First-principles data

[LDA] BaF2O5P2 in C2: magnetic moment per atom = 0.00 μB/atom
[r2SCAN] NiSi2 in Fm-3m: magnetic moment per atom = 0.00 μB/atom
[r2SCAN] SrCu in P63/mmc: magnetic moment per atom = 0.00 μB/atom
[r2SCAN] B4OsRe in Pmma: magnetic moment per atom = 0.00 μB/atom
[rev-vdW-DF2] FPb2S2Tl in P3m1: magnetic moment per atom = 0.00 μB/atom
[PBE] F4MnSr in Cmc21: magnetic moment per atom = 0.00 μB/atom
[r²SCAN+rVV10] IN9Rb4 in P4/mbm: magnetic moment per atom = 0.00 μB/atom
[r2SCAN] Ag5Ba in P6/mmm: magnetic moment per atom = 0.00 μB/atom
[PBE] NaLi2As in P63/mmc: magnetic moment per atom = 0.00 μB/atom
[r²SCAN+rVV10] RbS4Sn in P21/c: magnetic moment per atom = 0.00 μB/atom
[r²SCAN+U+rVV10] LiMnPO4·6H2O in R3c (remark: the magnetic order is undecided): magnetic moment per atom = 0.20 μB/atom
[HSE06] Li3N in P6/mmm: magnetic moment per atom = 0.00 μB/atom